{"formula": "ZrRhSn", "sg": "P-62c", "xc": "DFT (r2SCAN)", "modulus of elasticity in shear [GPa]": 68.0, "E [GPa]": 178, "Poisson's ratio σ": 0.31, "mass density [g cm⁻³]": 9.12, "bulk modulus [GPa]": 153, "universal anisotropy index (5G_V/G_R + K_V/K_R − 6)": 0.21}
{"formula": "YSb5O12", "sg": "R-3m", "xc": "DFT (r2SCAN)", "first-order pressure coefficient of the electronic gap [meV/GPa]": 33.0, "calculated slope of E_g versus the natural logarithm of volume [eV]": -3.30, "calculated hydrostatic deformation potential of the lowest direct gap (dE/d ln V) [eV]": -3.73, "bulk modulus [GPa]": 100}
{"formula": "ScInSe2", "sg": "Cm", "xc": "hybrid DFT (HSE06)", "cell volume per atom [Å³ per atom]": 25.6}
{"formula": "C14H8Br2", "sg": "P21", "xc": "DFT (r2SCAN)", "non-SOC r2SCAN band gap [eV]": 2.99}
{"formula": "YTi4N5", "sg": "P3", "xc": "DFT (r2SCAN)", "mass density [g cm⁻³]": 5.28, "energy relative to competing phases [meV per atom]": 91, "cohesive energy E_c [eV atom⁻¹]": 6.53, "electronic DOS g(E_F) [per eV per atom]": 0.31}
{"formula": "CaYPdAu", "sg": "F-43m", "xc": "DFT (r2SCAN)", "bare conduction-electron plasma energy E_p [eV]": 6.11, "ħω of the lowest plasmon [eV]": 7.31, "negative of the ratio of the real to the imaginary part of the permittivity at 633 nm": 0.70, "total solar absorptance of an opaque surface [%]": 36, "luminous transmittance of a 10 nm thick film [%]": 50, "mean imaginary dielectric constant ε₂ due to interband transitions at wavelengths of 800 to 2500 nm": 7.2}
{"formula": "BaTiIrIn", "sg": "F-43m", "xc": "DFT (r2SCAN)", "remark": "doubtful: the cell is unstable against strain in DFT", "C11 [GPa]": 121.7, "C12 [GPa]": 77.95, "C44 [GPa]": -127.0}
{"formula": "AgAu4Sb", "sg": "Cmmm", "xc": "DFT (r2SCAN)", "bare conduction-electron plasma energy E_p [eV]": 6.74, "minimum Drude plasma frequency over polarization directions [eV]": 6.06, "ħω of the lowest plasmon [eV]": 10.03, "negative of the ratio of the real to the imaginary part of the permittivity at 633 nm": 0.51, "total solar absorptance of an opaque surface [%]": 29, "luminous transmittance of a 10 nm thick film [%]": 20}
{"formula": "anti-Ruddlesden–Popper Ca4As2O", "xc": "DFT (r2SCAN)", "cell volume per atom [Å³ per atom]": 22.8}
{"formula": "ZrTiVN3", "sg": "P3m1", "case": "-3% biaxial strain in the (11-20) plane", "xc": "PBEsol+DMFT", "largest long-lived d-shell local moment in the paramagnetic state [Bohr magnetons]": 1.117, "maximum equal-time d-shell moment [Bohr magnetons]": 2.036, "quasi-particle mass in units of the bare band mass": 2.213}
{"formula": "NaNb10O18", "sg": "P21/c", "xc": "hybrid DFT (HSE06)", "largest absolute integrated magnetization in any Nb atomic sphere [Bohr magnetons]": 0.19}
{"formula": "RuSn", "sg": "Pm-3m", "xc": "DFT (r2SCAN)", "formation enthalpy [eV atom⁻¹]": -0.06}
{"formula": "LaY15O24", "sg": "C2", "xc": "DFT (r2SCAN)", "bulk modulus K [GPa]": 146}
{"formula": "AgZn2AlS4", "sg": "I-42m", "case": "holes", "xc": "r²SCAN with spin–orbit coupling", "900 K Seebeck coefficient when doped to 1e+18 carriers per cubic centimeter [uV/K]": 845, "900 K Seebeck coefficient when doped to 1e+19 carriers per cubic centimeter [uV/K]": 647, "900 K Seebeck coefficient when doped to 1e+20 carriers per cubic centimeter [uV/K]": 449, "900 K Seebeck coefficient when doped to 1e+21 carriers per cubic centimeter [uV/K]": 254}
{"formula": "Be2Zn2S3Se", "sg": "P3m1", "xc": "DFT-PBEsol", "lowest q = 0 optical phonon frequency ν_opt (minus sign if imaginary) [cm^-1]": 53.96, "average high-frequency dielectric constant": 6.015, "orientationally averaged refractive index in the long-wavelength limit": 2.453, "birefringence (n_e − n_o)": 0.043}
{"formula": "LaPt2InSi", "sg": "P4/nmm", "xc": "DFT (r2SCAN)", "single-crystal elastic constant C11 [GPa]": 171, "single-crystal elastic constant C12 [GPa]": 94.6, "single-crystal elastic constant C13 [GPa]": 117, "single-crystal elastic constant C33 [GPa]": 164, "single-crystal elastic constant C44 [GPa]": 51.2, "single-crystal elastic constant C66 [GPa]": 25.6}